First-principles data

| Compound | Symmetry | Case | Theory | Result |
|---|---|---|---|---|
| hexagonal calcium platinum silicide Ca2PtSi3 | P6/mmm | - | DFT-r2SCAN | bandgap calculated with spin–orbit coupling (SOC) 0.00 eV |
| tetragonal intermetallic ZrIrPdZn | I-4m2 | - | DFT-r2SCAN | bandgap calculated with spin–orbit coupling (SOC) 0.00 eV |
| tetragonal intermetallic CaPtZnAl2 | I4mm | - | DFT-r2SCAN | bandgap calculated with spin–orbit coupling (SOC) 0.00 eV |
| Ca2Ir3PtSn4 | P-4m2 | - | DFT-r2SCAN | bandgap calculated with spin–orbit coupling (SOC) 0.00 eV |
| Cs3Y2ZrTe6 | C2/m | - | r2SCAN+rVV10 | bandgap calculated with spin–orbit coupling (SOC) 0.00 eV |
| ZnSiP1.781As0.219 | I-42d | random-alloy phase | DFT-HSE06 | bandgap calculated with spin–orbit coupling (SOC) 1.91 eV; calculated band gap bowing parameter 0.42 eV |
| monoclinic tungsten molybdenum telluride WMoTe4 | Cm | - | DFT-HSE06 | bandgap calculated with spin–orbit coupling (SOC) 0.00 eV |
| tetragonal intermetallic SrPt4Ga2 | P4_2/mnm | - | DFT-r2SCAN | bandgap calculated with spin–orbit coupling (SOC) 0.00 eV |
| orthorhombic strontium gold oxide SrAuO2 | Pmma | - | DFT-HSE06 | bandgap calculated with spin–orbit coupling (SOC) 0.00 eV |
| CuB0.5Ga0.5Se2 | I-42d | random-alloy phase | DFT-HSE06 | bandgap calculated with spin–orbit coupling (SOC) 1.96 eV |